DFT results

cubic Ti6AuZn in Pm-3, No. 200 by DFT (r2SCAN) => Ti 3d partial density of states at the Fermi level per eV per Ti atom 1.24, Au 5d partial density of states at the Fermi level per eV per Au atom 0.12, Zn 3d partial density of states at the Fermi level per eV per Zn atom 0.038
monoclinic Ti5In2 in C2/m, No. 12, -1% uniaxial strain along [001] by DFT (PBEsol) => average volume per atom 17.5 Å3/atom
Ni5IrZn2 in P-1 by DFT (r2SCAN) => Ni–Zn nearest-neighbor distance 2.48 angstrom, dNN(Ni–Ni) 2.49 angstrom, Ni–Ir nearest-neighbor distance 2.50 angstrom
tetragonal FePt2Ni in P4/mmm, No. 123, +6.75% shear strain between [110] and [001] by r2SCAN+SOC => magnetic moment 1.26 μ_B/atom
amorphous Si24S53Se13Te10 by r2SCAN with HSE06's shift (remark: a learned potential made the glass) => refractive index at a wavelength of 1550 nm 2.131
amorphous Hf47Zr40Ti13 oxide by r2SCAN+rVV10 (remark: a learned potential made the glass) => constant-volume specific heat (harmonic approximation, 500 K) 0.421 J/g·K, constant-volume specific heat (harmonic approximation, 600 K) 0.435 J/g·K
tetragonal La2MgPd3Al4 in P-4m2, No. 115 by DFT (r2SCAN) => CIE L* 79, redness (a*) -1, b* 4, C* (CIELAB color) 4
2H-WS2 in P63/mmc, Mo on W's site next to interstitial H by hybrid DFT (HSE06) (remark: shallow levels aren't counted) => maximum stable charge 1 e, lowest stable charge state q_min -1 e
La5MgZn4 in P4/mmm by DFT (r2SCAN) => interband ε2 at 0.5 eV 54, interband ε2 at 0.75 eV 32, interband ε2 at 1 eV 32, interband ε2 at 1.25 eV 34, interband ε2 at 1.5 eV 30, interband ε2 at 2 eV 21
Co4ZnAl5 in P4/mmm by DFT (r2SCAN) => number of electrons in occupied 3d states per Co atom 8.1, DOS-weighted average of E − EF over occupied Co 3d states -2.03 eV, number of electrons in occupied 3d states per Zn atom 9.9, DOS-weighted average of E − EF over occupied Zn 3d states -8.49 eV, number of electrons in occupied 3p states per Al atom 2.4, DOS-weighted average of E − EF over occupied Al 3p states -4.53 eV
triclinic Pb2GeO4 in P1, No. 1, on the lattice of SnPb2O4 by r2SCAN+rVV10 => mean distance to the closest neighbouring atom 1.997 angstrom, average Ge-site bond length (first coordination sphere) 1.919 angstrom
rhombohedral BaZrO3 in R-3c, No. 167 by rigid-ion Morse (force field) (remark: doubtful) => maximum phonon frequency at Γ (simulation cell) 928.5 cm⁻¹